DFT results

W$_2$InCuO$_8$ in C2/c, #15 | r2SCAN meta-GGA | V$_{zz}$ at the Cu nucleus: 0.80 ×10²¹ V/m² | asymmetry parameter η of the Cu EFG tensor: 0.89 | absolute value of the nuclear quadrupole coupling constant of copper: 4.25 MHz | highest nuclear quadrupole resonance frequency of copper: 2.39 MHz | V$_{zz}$ at the In nucleus: 4.53 ×10²¹ V/m² | asymmetry parameter η of the In EFG tensor: 0.36
thorianite (ThO$_2$) | HSE06+BSE (remark: doubtful) | E$_B$ of the lowest-lying direct exciton: 0.529 eV | n(589 nm) with excitonic effects: 2.184 [observed: refractive index 2.2 (thorianite, at 589 nm)]
Nb$_5$CN$_4$ in R$\bar{3}$m, #166, under an applied pressure of 1.5 GPa | GGA-PBEsol | volume per atom: 10.6 Å3/atom
InYSr in Pnma, #62 | r2SCAN meta-GGA | second-order elastic constant C$_{44}$: 29.2 GPa | second-order elastic constant C$_{55}$: 20.2 GPa | second-order elastic constant C$_{66}$: 28.6 GPa
AlZnSc in Immm, #71 | r2SCAN meta-GGA | imaginary part of the interband dielectric function at 3 eV: 11 | imaginary part of the interband dielectric function at 5 eV: 11
MgGeTeO$_6$ in P$\bar{3}$1c, #163, nitrogen on the oxygen site, chemical potentials set by the host's decomposition products | r2SCAN with HSE06 band edges | defect formation energy ΔH$_D$,q (q = +3, E$_F$ = E$_V$): 0.49 eV | defect formation energy ΔH$_D$,q (q = +2, E$_F$ = E$_V$): 1.51 eV | defect formation energy ΔH$_D$,q (q = 0, E$_F$ = E$_V$): 4.40 eV | defect formation energy ΔH$_D$,q (q = -1, E$_F$ = E$_V$): 7.58 eV
HfO2 in Pbcn | r2SCAN meta-GGA | Hf–O nearest-neighbor distance: 2.04 Å
MgBaSbF in P4/nmm, #129 | r2SCAN+rVV10 | energy above the convex hull: 0.0 meV/atom | cohesive energy (E$_{coh}$): 4.15 eV atom⁻¹ | calculated density: 4.90 g/cm³ | ΔE$_f$ with SOC: -2.223 eV atom⁻¹
EuP5O14 in P21/c | r2SCAN meta-GGA | E$_f$: -2.44 eV atom⁻¹
Al$_3$InAsPSb$_2$ in I2$_1$2$_1$2$_1$, #24 | MACE-MPA-0 (machine-learned potential) | volume per atom: 27.2 Å3/atom
LiTl2PuBr6 in P21/c | r2SCAN+U | saturation magnetic polarisation J$_s$: 0.18 T
CuIn3Sb2Te2 in P-4m2, electrons | r2SCAN + SOC (remark: The undoped crystal's own electrons and holes change the coefficient by 10 μV/K or more up to 10¹⁸ per cm³ at 600 K and up to 10¹⁹ at 900 K, and the second set's often at heavier doping and lower temperature too. Those values hang on the gap, and on giving electrons and holes the same relaxation time. r2SCAN usually makes a gap too narrow) | thermoelectric power at 600 K and a carrier density of 1e+18 cm⁻³: -98 uV/K | thermoelectric power at 600 K and a carrier density of 1e+19 cm⁻³: -132 uV/K | thermoelectric power at 600 K and a carrier density of 1e+20 cm⁻³: -92 uV/K
CuAuCsTe$_2$ in Cmme, #67 | GGA-PBEsol | electronic density of states near the Fermi level (within about 0.2 eV): 0.404 states/eV per atom
Zn$_2$Zr$_4$O in C2/m, #12 | r2SCAN, for the best-conducting or the mean polarisation (remark: above a zero of ε1 at 1.13 eV that is too damped to count) | lowest plasmon energy (best-conducting or mean polarization): 15.74 eV
cubic ZnSe(110)/hexagonal CuScO$_2$(11$\bar{2}$0) interface, coincidence cell 3 | r2SCAN+rVV10 | work of separation: 0.790 J/m^2 | shortest interfacial contact distance: 2.06 Å | interface dipole potential: 1.51 eV
Mn2Al9 in P21/c, (010) surface, ending in Al over Al and MnAl and, on the other side, ending in Al over MnAl | r2SCAN meta-GGA | surface energy γ̄ (mean of top and bottom surfaces): 1.32 J/m^2 | isotropic part of the mean tensile surface stress: 0.0 N/m